First-principles data

Compound, Space group, Functional, Result
Ag7Au3Al, P3m1, r2SCAN meta-GGA, "number of 4d electrons per silver atom in filled states 9.9; silver 4d band centre (filled states only, Fermi level at zero) -4.90 eV; number of 5d electrons per gold atom in filled states 9.7; gold 5d band centre (filled states only, Fermi level at zero) -4.48 eV; number of 3p electrons per aluminum atom in filled states 2.7; aluminum 3p band centre (filled states only, Fermi level at zero) -3.70 eV"
Ca2Pd3AuIn2, P3m1, r2SCAN meta-GGA, "number of 4d electrons per palladium atom in filled states 9.5; palladium 4d band centre (filled states only, Fermi level at zero) -2.85 eV; number of 5d electrons per gold atom in filled states 9.7; gold 5d band centre (filled states only, Fermi level at zero) -4.83 eV; number of 5s electrons per indium atom in filled states 1.4; indium 5s band centre (filled states only, Fermi level at zero) -5.67 eV"
Ca4GeAs, P4/mmm, r2SCAN meta-GGA, "number of 4s electrons per germanium atom in filled states 1.7; germanium 4s band centre (filled states only, Fermi level at zero) -8.26 eV; number of 4p electrons per germanium atom in filled states 4.5; germanium 4p band centre (filled states only, Fermi level at zero) -1.86 eV; number of 4s electrons per arsenic atom in filled states 1.8; arsenic 4s band centre (filled states only, Fermi level at zero) -11.17 eV"
CrGeMoO6, P42nm, r2SCAN+U, number of 3d electrons per chromium atom in filled states 4.0; normalized first moment of the occupied Cr 3d projected density of states about the VBM -2.34 eV; number of 4s electrons per germanium atom in filled states 0.6; normalized first moment of the occupied Ge 4s projected density of states about the VBM -8.44 eV; number of 4p electrons per germanium atom in filled states 0.9; normalized first moment of the occupied Ge 4p projected density of states about the VBM -5.78 eV
ZnMn2GeO6, R3, r2SCAN+U, number of 3d electrons per zinc atom in filled states 9.9; normalized first moment of the occupied Zn 3d projected density of states about the VBM -5.79 eV; number of 3d electrons per manganese atom in filled states 5.0; normalized first moment of the occupied Mn 3d projected density of states about the VBM -3.83 eV; number of 4s electrons per germanium atom in filled states 0.6; normalized first moment of the occupied Ge 4s projected density of states about the VBM -8.75 eV
IrSe2, P-1, r2SCAN+rVV10, number of 5d electrons per iridium atom in filled states 7.6; normalized first moment of the occupied Ir 5d projected density of states about the VBM -3.47 eV; number of 4p electrons per selenium atom in filled states 4.2; normalized first moment of the occupied Se 4p projected density of states about the VBM -3.87 eV
Cs2CaYbP2, P-4m2, r2SCAN+rVV10, "number of 5p electrons per cesium atom in filled states 5.9; cesium 5p band centre (filled states only, Fermi level at zero) -11.00 eV; number of 5d electrons per ytterbium atom in filled states 1.7; ytterbium 4f band centre (filled states only, Fermi level at zero) -0.06 eV; number of 3p electrons per phosphorus atom in filled states 4.5"
La3ScIn2, Ibam, r2SCAN meta-GGA, "number of 5s electrons per indium atom in filled states 1.2; indium 5s band centre (filled states only, Fermi level at zero) -5.25 eV; number of 5p electrons per indium atom in filled states 2.4; indium 5p band centre (filled states only, Fermi level at zero) -1.14 eV"